Computed values

| Compound | Space group | Method | Result |
|---|---|---|---|
| Y6TeS12 | R-3 | r2SCAN meta-GGA | DOS at EF 0.15 per eV per atom |
| La3YFe4O12 | Pm | HSE06 hybrid DFT | largest magnitude of the magnetisation integrated over one Fe-centred atomic sphere 3.98 μB |